First-principles data

monoclinic OS2Y2 (P21/c) by GW (G0W0@r2SCAN) => computed E_gap 4.10 eV
tetragonal Cl5Cs2FV (I4mm) by r2SCAN+U+rVV10 shifted to the HSE06 gap => refractive index n (λ → ∞) 1.78, ε∞ 3.19, real refractive index (589 nm) 1.84, long-wavelength birefringence 0.005, refractive-index anisotropy at 589 nm 0.002, Abbe no. 16
monoclinic SnBiAs (tin bismuth arsenide) (C2/m) by r2SCAN+rVV10 => computed 1L band gap 0.00 eV
orthorhombic intermetallic MoNi2Rh (Pmm2) by r²SCAN => bare intraband plasma frequency ħω_p 3.25 eV, lowest of the three principal unscreened plasma energies 2.96 eV, lowest plasmon energy 23.20 eV, solar-weighted absorptance of an optically thick sample 34 %, visible light transmittance of a 10 nm film 8 %, hyperbolic window width 0.00 eV
trigonal CN3NbW3 (P3m1) by r²SCAN => mean atomic volume 10.4 A^3/atom
rhombohedral B2CaGeO6 (R-3) by r²SCAN => average on-site IFC (Ca) 125 N/m, average on-site IFC (Ge) 439 N/m, average on-site IFC (B) 627 N/m, average on-site IFC (O) 361 N/m
hexagonal intermetallic Pd6In2Bi (P-62m) by r²SCAN => ε2^inter(3 eV) 8.9, ε2^inter(5 eV) 6.3
N-niobium pentoxide, O vacancy defect (Vac_O), Wyckoff 4i, at 0.3 0 0.78 in direct coordinates by r2SCAN with HSE06 band edges (remark: further charges may be stable; By its imaginary polar vibration the perfect crystal would distort at 0 K, and these numbers are for the undistorted form) => (2+/1+) thermodynamic transition level above the valence band edge 2.30 eV
orthorhombic YWN3 (yttrium tungsten nitride) (Cmcm) by r²SCAN => αe 1.17, binding energy of the electron polaron 83 meV, electron effective mass including polaronic renormalisation 1.0 m0, hole Fröhlich parameter αh 1.39, hole polaron binding energy 100 meV, polaron-renormalized hole effective mass 1.6 m0
triclinic BiCl4Se2 (P-1) by GW (G0W0@r2SCAN) => computed E_gap 2.59 eV
monoclinic zirconia, In-for-Zr substitution (In_Zr) by HSE (remark: the host may rearrange around In_Zr(+1); shallow levels aren't counted) => highest stable q 1 e
triclinic Ag3Br2Cl2 (P-1) by r2SCAN+rVV10 => position of the reflectivity dip 550 nm, reflectance at the dip 4 %
monoclinic O10SSeSn2 (C2), at a pressure of 3 GPa by GGA-PBEsol => mean atomic volume 13.2 A^3/atom
cubic Se3TeZn4 (P-43m), Se(3d5/2) photoemission peak by HSE => EB referred to the valence-band maximum (VBM) 52.78 eV
monoclinic As2Ga3InSb2 (Pm) by r²SCAN => average bond length from Sb to its 4 closest atoms 2.680 angstrom, average bond length from As to its 4 closest atoms 2.535 angstrom
norrishite (KLiMn2O12Si4) by r2SCAN+U => size of the Li NMR quadrupolar coupling CQ 0.053 MHz, highest-frequency Li NQR line 0.027 MHz, EFG tensor eigenvalue Vzz for Mn 2.37 ×10²¹ V/m², EFG asymmetry parameter η at the Mn site 0.20, size of the Mn NMR quadrupolar coupling CQ 18.9 MHz, highest-frequency Mn NQR line 5.63 MHz
SrAu2P4 (Fddd) by HSE06+SOC => undoped conductivity σ along lattice vector c divided by scattering time τ at room temperature 0.00017 ×10¹⁸ per Ω m s, undoped conductivity σ along lattice vector c divided by scattering time τ at 600 K 0.026 ×10¹⁸ per Ω m s, undoped conductivity σ along lattice vector c divided by scattering time τ at 900 K 0.16 ×10¹⁸ per Ω m s
cubic intermetallic Rh4Zn3Al (Im-3m) by GGA-PBEsol => density 10.05 g/cm^3, energy above the convex hull of competing phases 7 meV atom⁻¹, electronic DOS g(EF) 0.38 per eV per atom
monoclinic Ag5Rh2F12 (silver rhodium fluoride) (C2/m) by r2SCAN shifted to the HSE06 gap => refractive index n (λ → ∞) 2.04, ε∞ 4.16, real refractive index (589 nm) 2.10, long-wavelength birefringence 0.330, refractive-index anisotropy at 589 nm 1.827, direct optical absorption onset E_onset at 1 μm⁻¹ 1.93 eV
CsKCu2I4 (I222) by r2SCAN+rVV10 shifted to the HSE06 gap => refractive index n along [100] at λ = 589 nm 1.96, refractive index at 589 nm for light polarized along b 1.95, refractive index n in the crystallographic c direction at λ = 589 nm 1.96
rhombohedral CuBe3AlO5 (copper beryllium aluminum oxide) (R3m) by r2SCAN+U, Reuss's bound at 300 K => B_Reuss at room temperature at the r2SCAN+U level 198.1 GPa
monoclinic AgGeO5Sn (C2/c) by r²SCAN => AFM ordering temperature (TN) 23 K, mean-field critical temperature 34 K, TCW -24 K, magnon bandwidth W 20 meV, maximum magnon propagation speed 13 km s⁻¹, lowest spin-wave speed c_min 3.6 km s⁻¹
SrNiPd2Ga4 (R-3m) by r²SCAN => ε2^inter(3 eV) 8.2, ε2^inter(5 eV) 5.8
Ga0.625Al0.375Sb/InAs heterostructure, coherently strained to (110)-oriented GaSb by HSE06+SOC => conduction band step from the first layer to the second layer -1.258 eV, valence band step from the second layer to the first layer 0.464 eV, computed energy gap of the first layer 1.047 eV, computed energy gap of the second layer 0.253 eV
rock-salt rubidium fluoride, (210) face, RbF-terminated, with RbF beneath, from the bulk band edges by r²SCAN => valence band maximum below the vacuum level 6.25 eV
trigonal Mg2SeTe (P3m1) by r2SCAN+rVV10 => upper limit of the phonon spectrum 327 cm⁻¹, highest longitudinal-optic mode frequency at the Brillouin zone centre 327 cm⁻¹, phonon band center 174 cm⁻¹, Debye temperature from the mean lattice vibrational frequency 334 K, largest gap in the vibrational density of states (VDOS) 73 cm⁻¹, zero-point vibrational energy (ZPVE) 32.4 meV atom⁻¹
RbHg2BSe4 (I222) by r2SCAN+rVV10 shifted to the HSE06 gap => computed onset–gap separation (E_onset − E_gap) 0.41 eV, direct optical absorption onset E_onset at 10 μm⁻¹ 2.76 eV, α_direct at λ = 589 nm 1.4 per μm, maximum theoretical PV efficiency for a 0.5-micrometer-thick absorber (direct absorption only) 20.5 %
trigonal MgRu2O6 (magnesium ruthenium oxide) (P321), (10-11) face, terminated by RuO2 (out of RuO3), with 3 O beneath by r²SCAN => electron work function 6.13 eV
monoclinic Tl2CoBr4 (thallium cobalt bromide) (P21/m) by r2SCAN+U+rVV10 => distance to the convex hull 6 meV atom⁻¹, density 5.88 g/cm^3, ΔEf with SOC -0.778 eV/atom
Ba2Pt4Ga3Al (P-4m2) by r²SCAN => density of states at the Fermi energy 0.49 per eV per atom
interface between W(110) and MoSi-terminated Mo3Si(001) by r2SCAN+rVV10 => work of separation 4.98 J/m2, work of adhesion Wad (at most 2γ_metal) 4.98 J/m2, wetting angle 74 degrees, interface spacing 2.16 angstrom
monoclinic NaUCl6 (sodium uranium chloride) (C2/m) by r2SCAN+rVV10 (remark: the magnetic order is undecided) => total magnetic moment per atom 0.12 μB per atom